First-principles data

Task: estimate the M11 result for monoclinic Br2 Cl4 Cs2 Hf1 [No. 12] (+2% equibiaxial strain in (100)).
Answer: calculated bandgap 10.21 eV

Task: estimate the DFT (r2SCAN) result for a neutral Al vacancy (site 1 of 2) in Ag2Al [Cm] (36-atom cell, Al-rich).
Answer: defect formation enthalpy ΔH_f 0.84 eV

Q: What does r2SCAN+rVV10 give for monoclinic C6H6BrNO [No. 14]?
A: The magnitude of C_Q(N) is 1.63 MHz, the highest N NQR frequency is 1.32 MHz, the EFG V_zz (Br) is 77.3 ×10²¹ V/m², the EFG asymmetry parameter η at the Br site is 0.10, the magnitude of C_Q(Br) is 577 MHz and the highest Br NQR frequency is 289 MHz.

Task: estimate the DFT (PBEsol) result for an yttrium-on-hafnium substitution (4-fold site) in trigonal As2 Hf6 Pd1 [No. 157] (1/18 substitution).
Answer: substitution energy 0.54 eV

Q: What does DFT (r2SCAN) give for ScCu3Zn6 [P21/c]?
A: The ρλ along the worst axis is 16.2 ×10⁻¹⁶ Ω m².

Task: estimate the r2SCAN+SOC result for monoclinic C3H18ClLaNO13P3 [No. 9].
Answer: electronic band gap at the r2SCAN+SOC level 6.06 eV

Q: What does r2SCAN+rVV10 with HSE06 band edges give for P63mc CdS(11-20) on F-43m CdTe(110)?
A: The VBM of CdS relative to CdTe is -1.01 eV and the CBM of CdS relative to CdTe is -0.112 eV.
Experimentally, the interface of CdTe with CdS has a valence band offset of 0.94 eV (in size) and a conduction band offset of 0.03 eV (CdTe's edge is the higher, approximate, actual solar-cell interface).

Task: estimate the r2SCAN+U result for orthorhombic Br4 Cl2 Fe4 O10 Pb1 Sr6 [No. 25].
Answer: volume per atom 19.4 Å3/atom

Task: estimate the hybrid DFT (HSE06) result for hydrogen in an interstitial position in LiNbO3-type magnesium titanium trioxide.
Answer: (0/+) defect level above the top of the valence band 4.21 eV, (0/+) defect level below the bottom of the conduction band 0.90 eV, (-/0) defect level above the top of the valence band 4.85 eV and (-/0) defect level below the bottom of the conduction band 0.26 eV

Q: What does r2SCAN+U give for orthorhombic Cr1 Fe2 Ga1 O6 [No. 33]?
A: The modulus of elasticity in shear is 79 GPa and the modulus of elasticity is 208 GPa.

Q: What does r2SCAN shifted to the HSE06 gap give for CaMgGe [P4/nmm]?
A: The static index of refraction (electronic only) is 3.91, the electronic part of the relative permittivity (ε_el) is 15.3, the n(589 nm) is 5.41, the long-wavelength birefringence is 0.104, the Δn at 589 nm is 0.375 and the E_onset (direct absorption, α = 1/μm) is 0.66 eV.

Task: estimate the PET-OMAD-S (machine-learned potential) result for tetragonal Ba4 Ca5 Sr4(100) surface [No. 87] (22.2 Å thick).
Answer: surface energy per unit area 0.31 J/m2

Task: estimate the DFT (r2SCAN) result for monoclinic Ag2 Mo2 O11 Se2 [No. 15].
Answer: EFG V_zz (Mo) -7.25 ×10²¹ V/m², EFG asymmetry parameter η at the Mo site 0.53, magnitude of C_Q(Mo) 3.86 MHz, highest Mo NQR frequency 1.10 MHz, EFG V_zz (Se) -35.8 ×10²¹ V/m² and EFG asymmetry parameter η at the Se site 0.12

Task: estimate the r2SCAN+rVV10 result for a zinc-blende BN(110)/tetragonal Cu2ZnGeS4(001) stack.
Answer: work of separation W_sep 0.55 J/m2, minimum interfacial distance 2.07 angstrom and interface dipole Δ -0.81 eV

Task: estimate the DFT (r2SCAN) result for monoclinic Bi2 Co2 Hf1 Ti1 [No. 6].
Answer: ΔE_hull 8 meV per atom, cohesive energy per atom 4.47 eV/atom, density 11.3 g cm⁻³ and heat of formation with spin-orbit effects included -0.243 eV/atom

Q: What does r2SCAN+rVV10 give for Y2HTe [P63mc]?
A: The first-step mass gain due to Mg uptake is 4.0 %.

Q: What does DFT (r2SCAN) give for MnPd6Ag3 [P21/m]?
A: The heat of formation is -0.15 eV/atom.

Q: What does DFT (r2SCAN) give for tetragonal Ca1 Ir2 Ta1 Zr1 [No. 119]?
A: The modulus of elasticity in shear is 46.1 GPa, the modulus of elasticity is 125 GPa, the negative ratio of transverse to axial strain is 0.36, the density is 10.8 g cm⁻³, the bulk modulus (K) is 146 GPa and the universal anisotropy is 0.33.

Task: estimate the r2SCAN+U result for monoclinic copper(II) hexafluorotitanate [No. 15].
Answer: average QTAIM charge of Cu 1.53 e, average QTAIM charge of Ti 2.60 e and average QTAIM charge of F -0.69 e

Q: What does DFT (r2SCAN) give for LiAmSiO4 [P21/c]?
A: The volume per atom is 12.7 Å3/atom.

Q: What does r2SCAN+rVV10 give for AgTeSe3 [C2/m]?
A: The modulus of elasticity in shear is 8.7 GPa, the modulus of elasticity is 24.0 GPa, the negative ratio of transverse to axial strain is 0.38, the density is 6.17 g cm⁻³, the bulk modulus (K) is 31.4 GPa and the universal anisotropy is 14.

Q: What does DFT (r2SCAN) give for monoclinic Al2 Cu2 S1 Se3 [No. 5]?
A: The centroid of the occupied S 3p PDOS (E_VBM = 0) is -4.51 eV.

Q: What does r2SCAN+D3(BJ) give for Cs2GeCl4Br2 [I4/mmm] (remark: doubtful: it includes the strain energy of another functional's geometry)?
A: The heat of formation is -1.64 eV/atom.

Task: estimate the RPBE result for orthorhombic Ge1 Pd2 Tb1 [No. 62] (remark: +0.81 eV on another face).
Answer: relative adsorption energy E_ad(H) − E_ad(CO) at the RPBE level 0.54 eV